r²SCAN run on VIr4Ga3 (C2/m), Hg substitutional on Ga (next to 8 Ir and 4 V), 1 in 12 (remark: doubtful) finished: substitutional energy = 2.33 eV
r²SCAN run on YNi2P2 (I4/mmm) finished: product of resistivity and electron mean free path along the least favourable axis = 17.6 ×10⁻¹⁶ Ω m²
r2SCAN+rVV10 run on Co2MnSi(110) (Fm-3m) on Co2FeAl(110) (Fm-3m) finished: minimum distance across the interface d_min = 2.37 Å, contact potential difference = -0.09 eV
r2SCAN + SOC run on Na4Rh3VS8 (R-3m) finished: mL(Rh) with spins along the a direction = -0.002 μ_B, mL(V) with spins along the a direction = -0.040 μ_B
r²SCAN run on BaZrO3 (Imma), (010) slab, top layer BaO, then ZrO2, from the bulk band edges finished: surface electron affinity (EA) = 0.27 eV
r²SCAN run on Fe3Co (Pmma) finished: plasma frequency = 6.13 eV, root-mean-square Fermi velocity = 7.17 ×10⁵ m/s, ρλ = 11.0 ×10⁻¹⁶ Ω m², smallest intraband plasma frequency = 6.00 eV, Drude plasma energy (maximum over directions) = 6.31 eV, product of bulk resistivity and mean free path (ρ0λ) along the optimal axis = 9.77 ×10⁻¹⁶ Ω m²
r²SCAN run on HgZn2S3 (Fdd2) finished: energy above the convex hull = 21 meV per atom, crystal binding energy relative to isolated atoms = 2.76 eV/atom, D_calc = 5.51 g/cm^3, E_form (SOC) = -0.720 eV/atom
r2SCAN with HSE06 band edges run on kesterite-type Ag2ZnGeSe4, F substitutional on Se, in the growth that favours it most finished: defect formation enthalpy with the Fermi energy at midgap = 1.06 eV
r²SCAN run on La6AgIn5 (Cmmm) finished: La 5d electron count per atom (filled states) = 2.1, mean energy of the filled lanthanum 5d states measured from the Fermi level = -1.68 eV, La 4f electron count per atom (filled states) = 0.1, mean energy of the filled lanthanum 4f states measured from the Fermi level = -0.95 eV, Ag 4d electron count per atom (filled states) = 9.8, mean energy of the filled silver 4d states measured from the Fermi level = -4.67 eV
r2SCAN + SOC run on Sr3GeO5 (P4/ncc), n-type carriers finished: Seebeck coefficient (1e+18 cm⁻³ doping, 300 K) = -378 μV/K, Seebeck coefficient (1e+19 cm⁻³ doping, 300 K) = -190 μV/K, Seebeck coefficient (1e+20 cm⁻³ doping, 300 K) = -58 μV/K
r2SCAN+rVV10 run on Ba3YSb3 (C2/c) finished: enthalpy of formation = -1.34 eV/atom
r²SCAN run on half-Heusler LiCdP (F-43m), (110) surface finished: VBM depth below vacuum = 4.41 eV
r²SCAN run on Ag2AuTe3 (Immm) finished: Fermi-level DOS projected onto Ag 4d orbitals (per eV per Ag atom) = 0.13, Fermi-level DOS projected onto Au 5d orbitals (per eV per Au atom) = 0.22, Fermi-level DOS projected onto Te 5s orbitals (per eV per Te atom) = 0.013, Fermi-level DOS projected onto Te 5p orbitals (per eV per Te atom) = 0.71
r²SCAN run on CdGaPS (Pca21) finished: enthalpy of formation = -0.64 eV/atom
r²SCAN run on CoNi2AuN (P4/mmm) finished: V/N = 11.1 A^3/atom
r²SCAN run on VAlAsO (P4/nmm), (110) slab, top layer a half layer of AlAs, then VO finished: electron work function = 4.83 eV